[MACE-MPA-0 (machine-learned potential)] PbSbAsO₆ (space group No. 149): volume of the unit cell (Z = 1) = 128.4 Å³
[DFT (PBEsol)] Al5BN6 (space group P31m): unit-cell volume (Z = 1) = 115.2 Å³
[r2SCAN+rVV10] tin(IV) selenide (space group No. 137): cell volume V (6 atoms) = 176.0 Å³
[DFT (PBEsol)] In₂Sb₂PAs₃ (space group No. 25): unit-cell volume = 183.2 Å³, number of formula units Z = 1
[MACE-MPA-0 (machine-learned potential)] Ga3NPAs (space group P3m1): cell volume (Z = 1) = 112.2 Å³
[DFT (r2SCAN)] Ca₂Ti₂SO₅ (space group No. 42): unit-cell volume = 559.5 Å³, number of formula units Z = 4
[r2SCAN+rVV10] HgFeCl14 (space group C2): unit cell volume (Z = 2) = 997.8 Å³
[DFT (r2SCAN)] TaNb₆Ag (space group No. 200): volume of the unit cell (8 atoms) = 145.0 Å³
[PET-OMat-S (machine-learned potential)] NiCuSb₂ (space group No. 164): unit cell volume = 74.92 Å³, number of formula units Z = 1
[DFT (r2SCAN)] Hf₃P (space group No. 86): unit cell volume (32 atoms) = 603.5 Å³, volume per atom = 18.86 Å³
[DFT (r2SCAN)] MnTi₂O₅ (space group No. 55): volume of the unit cell (32 atoms) = 355.8 Å³
[hybrid DFT (HSE06)] SrMgBeAl₂N₄ (space group No. 10): unit cell volume = 199.4 Å³, number of formula units Z = 2, volume per atom = 11.08 Å³
[hybrid DFT (HSE06)] Mg₄Zn₄Se₃S₅ (space group No. 1): conventional cell volume (16 atoms) = 361.0 Å³
[r2SCAN+U] Ba₂FeTiO₆ (space group No. 166): volume of the unit cell (hexagonal axes, 60 atoms) = 806.4 Å³
[hybrid DFT (HSE06)] CuIn₂PS₂ (space group No. 119): unit cell volume (Z = 2) = 275.0 Å³
[DFT (r2SCAN)] Nb₅W₄Fe (space group No. 123): cell volume (10 atoms) = 164.5 Å³, volume per atom = 16.45 Å³
[MACE-MPA-0 (machine-learned potential)] U₂Cu₂In (space group No. 127) (remark: not the ground state): volume of the unit cell (Z = 2) = 203.9 Å³, volume per atom = 20.39 Å³
[r2SCAN+D3(BJ)-ATM+SOC] YAuGe (space group No. 186): volume of the unit cell = 123.6 Å³, number of formula units Z = 2, volume per atom = 20.60 Å³
[r2SCAN+rVV10] Bi₆Mo₂O₁₅ (space group No. 1): volume of the unit cell = 349.1 Å³, number of formula units Z = 1
[vdW-DF] Li₂Ca₄PNSe₂ (space group No. 139): unit cell volume (20 atoms) = 456.9 Å³, volume per atom = 22.85 Å³
[MS1] ZrNb₃O₆ (space group No. 148): unit cell volume (hexagonal axes) = 846.5 Å³, number of formula units Z = 6
[vdW-DF-C09] CsKPbF₆ (space group No. 156): cell volume V (Z = 1) = 152.4 Å³
[N12] LiNbOsSi (space group F-43m): unit cell volume (16 atoms) = 215.4 Å³, volume per atom = 13.46 Å³
[HISS+SOC] In₅PAs₄ (space group No. 44): conventional cell volume = 545.7 Å³, number of formula units Z = 2
[DFT (LDA)] PtVGeSi (space group No. 99): unit cell volume = 56.36 Å³, number of formula units Z = 1
[MACE-MPA-0 (machine-learned potential)] BaBiAsO6 (space group P312): cell volume = 146.0 Å³, number of formula units Z = 1
[DFT (PBEsol)] TiZrGe (space group No. 129): conventional cell volume = 107.5 Å³, number of atoms in the cell = 6, volume per atom = 17.92 Å³
[r2SCAN+U] MnWO3F3 (space group P1): conventional cell volume (8 atoms) = 104.8 Å³
[DFT (r2SCAN)] Ru₃Ir₄Co (space group No. 38): volume of the unit cell = 216.8 Å³, number of atoms in the cell = 16, volume per atom = 13.55 Å³
[r2SCAN+rVV10] 2H-niobium ditelluride: volume of the conventional unit cell (6 atoms) = 164.7 Å³
[DFT (PBE)] Na2ZrCl6 (space group Pnnm): unit cell volume = 529.9 Å³, number of formula units Z = 2
[PET-OMat-S (machine-learned potential)] AlB2-type tungsten diboride (space group No. 191): unit cell volume = 26.75 Å³, number of formula units Z = 1